## C3La2Mo2 in C2/m
GAM results
unit cell volume (14 atoms): 243.4 Å³

## Sb4Sn3Y in Pm-3m
vdW-DF2 results
unit cell volume: 271.0 Å³
number of atoms in the cell: 8

## C3Pb3Si2 in Fmm2
r²SCAN results
unit cell volume: 630.6 Å³
number of atoms in the cell: 32

## Bi2Na5O10Y3 in C2/m
r2SCAN+rVV10 results
unit cell volume: 566.4 Å³
number of formula units Z: 2

## S2SeSn3 in P-3m1
r²SCAN results
unit cell volume (Z = 1): 152.4 Å³

## AsBr3Ca3 in Pm-3m
r2SCAN+rVV10 results
unit cell volume (7 atoms): 204.2 Å³
volume per atom: 29.17 Å³

## Au2CuSn4 in P-1
SevenNet-0 (machine-learned potential) results
unit cell volume: 162.6 Å³
number of atoms in the cell: 7

## O6SnSrTi2 in P4/mmm
r²SCAN results
unit cell volume (10 atoms): 120.2 Å³